## C16H18ClNO3 in P21
r2SCAN+rVV10 results
E_above_hull: 182 meV atom⁻¹
cohesive energy: 4.86 eV atom⁻¹
calculated density: 1.40 g cm⁻³

## NbICl3 in Immm
r2SCAN+rVV10 results
E_above_hull: 14 meV atom⁻¹
cohesive energy: 3.79 eV atom⁻¹
calculated density: 3.83 g cm⁻³
ΔEf with SOC: -1.354 eV atom⁻¹

## C18H14N8 in P21/c
r2SCAN+rVV10 results
E_above_hull: 234 meV atom⁻¹
cohesive energy: 5.19 eV atom⁻¹
calculated density: 1.47 g cm⁻³

## NbFeRuGa in F-43m
DFT (r2SCAN) results
E_above_hull: 98 meV atom⁻¹
cohesive energy: 5.37 eV atom⁻¹
calculated density: 9.62 g cm⁻³